First-principles data

orthorhombic AgEu (#62) by r2SCAN meta-GGA -> interband ε2 (3 eV) 6.1, interband ε2 (5 eV) 3.0
orthorhombic Ag3PS4 (#31) by derived from HSE06, and from the study of doping limits (r²SCAN+rVV10, against HSE06's band edges) -> span between the two doping limits 1.43 eV
trigonal Rh2Eu3H12 (#164) by HSE06 hybrid DFT -> computed band gap 1.5 eV
Ga2GeS (I-42d) by HSE06 hybrid DFT -> formation energy -0.4 eV per atom
cubic AuAg7 (#225) by r2SCAN meta-GGA -> field gradient Vzz (Au) 0.00 ×10²¹ V/m²
HgTe4 (P3121) by r²SCAN+rVV10 -> volume 33 Å³ per atom
monoclinic Ta2O5 (#8), Sm_{Ta} defect, Wyckoff site 2a, x = 0.48, y = 0, z = 0.45 by r²SCAN with HSE06 band edges -> zero phonon line (electron capture at charge +2) 3.23 eV
rhombohedral Co2BiCsCl8 (#148) by r²SCAN+U+rVV10 -> distance to the next valence band of its spin 0.00 eV
tetragonal ordered Mg0.25Zn0.75Se (#121), Mg_{Zn} defect, 4d position, fractional coordinates 0, 0.5, 0.25, optimal growth conditions for forming this defect by r²SCAN with HSE06 band edges -> formation energy with Fermi level at valence band top (charge 0) 0.01 eV
tetragonal GeO2, free holes by HSE06 + spin-orbit coupling -> Seebeck coefficient at 900 K (doping 1e+18 per cm³) 683 μV/K, Seebeck coefficient at 900 K (doping 1e+19 per cm³) 486 μV/K, Seebeck coefficient at 900 K (doping 1e+20 per cm³) 291 μV/K, Seebeck coefficient at 900 K (doping 1e+21 per cm³) 127 μV/K
La6GeAs2Se3 (C2/m) by r²SCAN+rVV10 -> elastic constant (C46) -9.8 GPa
NiPt7 (Fm-3m) by HSE06 hybrid DFT -> computed band gap 0.0 eV
tetragonal Sc2Sr3O5Te (#123) by DFT (PBEsol) -> lowest optical phonon at the zone centre (negative if imaginary) -39.94 cm⁻¹, mean electronic relative permittivity 5.201, long-wavelength refractive index (mean over directions) 2.281
C (Fd-3m), N on C's site by r²SCAN with HSE06 band edges -> emission width at 300 K (hole capture at charge 0) 0.72 eV
CSi3 (Pmmn) by r2SCAN meta-GGA -> formation energy 0.1 eV per atom
NiAs-type IrSb(10-11), terminated by half a layer of Ir over Sb by r2SCAN meta-GGA -> outer atoms move out from slab middle (Ir) -2.40 Å
B4TeO8 (C2/c) by r²SCAN + spin-orbit coupling -> valence spin splitting 0.00 meV, valence spin splitting coefficient α 0.00 eV Å, conduction spin splitting 0.00 meV, conduction spin splitting coefficient α 0.00 eV Å
tetragonal Pt3IrSr2Ge4 (#115) by r2SCAN meta-GGA -> formation energy -0.8 eV per atom
Sr5Zn4 (C2/m) by r2SCAN meta-GGA -> permittivity at 633 nm (ε1) -9.0, permittivity at 633 nm (ε2) 7.1
perovskite HfCaO3, 300 K by r2SCAN meta-GGA -> lattice thermal conductivity 4.9 W/(m K), isotopically pure lattice thermal conductivity 4.9 W/(m K), lattice thermal conductivity in 100 nm grains 3.5 W/(m K), lattice thermal diffusivity 1.9 mm²/s, isochoric heat capacity 2.62 MJ/(m³ K), heat capacity weighted anharmonic linewidth percent of frequency 2.3
monoclinic RaPuP2O8 (#15) by r²SCAN+U -> other spins edge below the valence band top 0.09 eV, other spins edge above the conduction band bottom 0.98 eV
hexagonal NbAs (#187) by r2SCAN meta-GGA -> elastic constant (C11) 239 GPa, elastic constant (C12) 97.0 GPa, elastic constant (C13) 135 GPa, elastic constant (C33) 351 GPa, elastic constant (C44) 170 GPa
monoclinic YKGeS4 (#4) by r²SCAN+rVV10 -> field gradient Vzz (K) 0.86 ×10²¹ V/m², field gradient's asymmetry (K) 0.31, quadrupole coupling size (K) 1.26 MHz, highest NQR line (K) 0.641 MHz, field gradient Vzz (Y) -3.73 ×10²¹ V/m², field gradient's asymmetry (Y) 0.81
Ba3CeSe7 (Imm2) by HSE06 hybrid DFT -> computed least direct gap 1.84 eV, computed band gap with spin-orbit coupling 1.58 eV, computed least direct gap with spin-orbit coupling 1.65 eV
non-crystalline Al2O3, Zn_{i} defect, average over sites by HSE06 hybrid DFT (remark: this method failed its lab check; a learned potential made the glass) -> transition level above valence band (+2/+1) 3.72 eV, transition level below conduction band (+2/+1) 1.74 eV, transition level above valence band (+1/0) 3.28 eV, transition level below conduction band (+1/0) 2.19 eV, transition level above valence band (+2/0) 3.50 eV, transition level below conduction band (+2/0) 1.96 eV
Rh(111)/HfO2(001) (baddeleyite type) by r²SCAN+rVV10 (remark: this method failed a lab check: a work of adhesion's change between two substrates) -> work of separation 1.59 J/m², work of adhesion (at most twice the metal's surface energy) 1.59 J/m², contact angle 114 degrees
B82-Zr2Al (P63/mmc) by r2SCAN meta-GGA -> highest mode slope 4.1 cm-1/GPa, highest mode Gruneisen parameter 1.45, least Gruneisen parameter of modes from 50 cm-1 0.7, bulk modulus 107 GPa
triclinic C6H8Ag2N4O6S (#2) by r²SCAN+rVV10 shifted to the HSE06 gap -> refractive index at 589 nm (at 47° from a) 1.66, refractive index at 589 nm (at 22° from b) 1.89, refractive index at 589 nm (along c) 2.11
CaYRh2Zn (Imm2), at 300 K by r2SCAN meta-GGA -> median free path (heat carriers) 19 nm, median speed (heat carriers) 2.1 km/s, median lifetime (heat carriers) 7.8 ps
orthorhombic SnCo2La2 (#65) by r²SCAN + spin-orbit coupling -> orbital moments (spins along a, Co) 0.084 μB, orbital moments (spins along c, Co) 0.072 μB
CrAmS3 (Pnma) by r2SCAN meta-GGA -> resistivity times mean free path along worst axis 92.1 ×10⁻¹⁶ Ω m², spin polarisation of current 71 %
Mg2InGa (Fm-3m) by r2SCAN meta-GGA -> mean Bader charge (Mg) 1.51 e, mean Bader charge (In) -1.68 e, mean Bader charge (Ga) -1.34 e